Within r²SCAN, the vanadium tungsten oxide VWO<sub>5</sub> (I4mm, no. 107) is found to have a conventional cell volume of 230.0 Å³, a number of formula units Z of 2 and a volume per atom of 16.43 Å³.

Within r²SCAN, Rh(NO<sub>2</sub>)<sub>3</sub> (R-3, no. 148) is found to have a unit cell volume (hexagonal axes) of 687.0 Å³, a number of formula units Z of 6 and a volume per atom of 11.45 Å³.

CaAgIn<sub>2</sub> intermetallic (Cmcm, no. 63) was studied in r²SCAN, where its volume of the unit cell equals 385.0 Å³ and its number of atoms in the cell equals 16.

monochlorogermane (Cmc2<sub>1</sub>, no. 36) was studied in HSE06+D3, where its volume of the conventional unit cell equals 315.8 Å³ and its number of atoms in the cell equals 20.

Sc<sub>4</sub>PtAl<sub>3</sub> intermetallic (P4/mmm, no. 123) was studied in r²SCAN, where its unit cell volume equals 150.3 Å³ and its number of formula units Z equals 1.

Pd<sub>4</sub>PtSbP (P4/mmm, no. 123) was studied in r²SCAN, where its unit cell volume (Z = 1) equals 111.1 Å³.

SmYO<sub>2</sub>Br<sub>2</sub> (Pmma, no. 51) was studied in r²SCAN, where its cell volume V equals 257.8 Å³, its number of formula units Z equals 2 and its volume per atom equals 21.48 Å³.

the indium gallium aluminum arsenide In<sub>3</sub>Ga<sub>2</sub>AlAs<sub>6</sub> (C222, no. 21) was studied in PBEsol, where its unit-cell volume (Z = 2) equals 607.8 Å³.

Within PBEsol, chalcopyrite cadmium germanium diphosphide (I-42d, no. 122) is found to have a conventional cell volume (Z = 4) of 354.7 Å³.

Within r²SCAN, the manganese tantalum oxide MnTaO<sub>4</sub> (P-1, no. 2) is found to have a volume of the conventional unit cell (12 atoms) of 131.9 Å³.

Ag<sub>3</sub>Pt intermetallic (Pm-3m, no. 221) was studied in EAM (force field), where its unit cell volume (Z = 1) equals 63.72 Å³ and its volume per atom equals 15.93 Å³.

CaPtAl4Ge2 (R-3m) was studied in BEEF-vdW, where its volume of the conventional unit cell (hexagonal axes) equals 489.4 Å³ and its number of atoms in the cell equals 24.